Calculated properties

compound & symmetry & case & functional & remark & result \\
\hline
Ca2ZnO3 & Cmc2_1, no. 36 & lithium at the zinc position (Li_Zn) & DD-RSH-CAM & further charges may be stable & E(1+/1-) - E_VBM 2.30 eV; E_CBM - E(1+/1-) 3.50 eV \\
BeSnP2 & I-42d & Cr on Sn's site & hybrid DFT (HSE06) & - & E(0/1-) - E_VBM 0.63 eV; E_CBM - E(0/1-) 1.02 eV; E(1-/2-) - E_VBM 1.54 eV; E_CBM - E(1-/2-) 0.10 eV \\
diamond cubic Si & Fd-3m & C on Si's site next to interstitial C & hybrid DFT (HSE06) & - & E(0/1-) - E_VBM 1.11 eV; E_CBM - E(0/1-) 0.03 eV \\
a-AlN & - & interstitial hydrogen (H_i), avg. over sites & DFT (r2SCAN) & the same calculation in HSE06 failed its lab check in oxides; a learned potential made the glass & E(1+/0) - E_VBM 2.26 eV; E(0/1-) - E_VBM 1.77 eV; E(1+/1-) - E_VBM 2.02 eV \\
Ca2MgO3 & P-3m1, no. 164 & oxygen vacancy defect (Vac_O), Wyckoff 2d, x = 1/3, y = 2/3, z = 0.85 & hybrid DFT (HSE06) & further charges may be stable & E(2+/1+) - E_VBM 2.51 eV; E_CBM - E(2+/1+) 3.22 eV; E(1+/0) - E_VBM 3.85 eV; E_CBM - E(1+/0) 1.88 eV \\
AlAsO4 & P3121 & As on Al's site & r²SCAN with HSE06 band edges & further charges may be stable & E(2+/0) - E_VBM 2.53 eV; E_CBM - E(2+/0) 3.75 eV \\
wurtzite GaN & - & cadmium–boron complex (Cd_Ga–B_Ga) & hybrid DFT (HSE06) & - & E(1+/0) - E_VBM 0.03 eV; E_CBM - E(1+/0) 3.17 eV; E(0/1-) - E_VBM 0.61 eV; E_CBM - E(0/1-) 2.59 eV \\
ordered In0.5Al0.5N & Pmc2_1, no. 26 & magnesium at the aluminum position (Mg_Al) & r²SCAN with HSE06 band edges & further charges may be stable & E(0/1-) - E_VBM 0.43 eV; E_CBM - E(0/1-) 2.08 eV \\
BeSeO3·H2O & P2_12_12_1, no. 19 & carbon at the oxygen position (C_O), crystallographic site 4a located at 0.21, 0.83, 0.88 & DD-RSH-CAM & - & E(4+/2+) - E_VBM 2.09 eV; E_CBM - E(4+/2+) 6.81 eV; E(2+/1+) - E_VBM 3.06 eV; E_CBM - E(2+/1+) 5.84 eV; E(1-/2-) - E_VBM 5.14 eV; E_CBM - E(1-/2-) 3.75 eV \\
gamma-InSe & - & bromine at the selenium position (Br_Se), crystallographic site 3a located at 0, 0, 0.28 & r²SCAN+rVV10 with HSE06 band edges & - & E(1+/0) - E_VBM 1.13 eV; E_CBM - E(1+/0) 0.02 eV \\
Sr2Al2O5 & Ima2, no. 46 & nitrogen at the oxygen position (N_O), crystallographic site 8c, frac. coords. [0.14, 0.05, 0.49] & r²SCAN with HSE06 band edges & - & E(1+/0) - E_VBM 0.81 eV; E_CBM - E(1+/0) 3.76 eV; E(0/1-) - E_VBM 1.97 eV; E_CBM - E(0/1-) 2.60 eV \\
baddeleyite (ZrO2) & - & gallium–aluminum complex (Ga_Zr–Al_Zr) & hybrid DFT (HSE06) & the host may rearrange around Al_Zr–Ga_Zr(+2); the host may rearrange around Al_Zr–Ga_Zr(+1) & E(2+/1+) - E_VBM 0.42 eV; E_CBM - E(2+/1+) 4.79 eV \\